Crystal, Space group, Case, Functional, Sommerfeld coefficient γ [mJ/(mol K²)], lab value
hexagonal Co₂BaGe, "P6₃/mmc, #194", at p = 1.5 GPa, PBEsol+DMFT, 19.004, -
Hf2Nb2C3, C2/m, -, PBEsol+DMFT, 5.299, -
tetragonal SnAlNb₄, "I422, #97", -, PBEsol+DMFT, 14.718, -
tetragonal RuMoHf₂ (110), "P4/mmm, #123", slab thickness = 4.6 Å, PBEsol+DMFT, 14.352, -
α-Ti, -, -, PBEsol+DMFT, 2.717, Sommerfeld coefficient = 3.3 mJ/(mol K²) (normal state)
cubic TiGe, "P2₁3, #198", -, PBEsol+DMFT, 5.632, -
cubic CoW₃, "Pm-3n, #223", -, PBEsol+DMFT, 14.564, -
L12 TiPt3, Pm-3m, -, PBEsol+DMFT, 2.992, -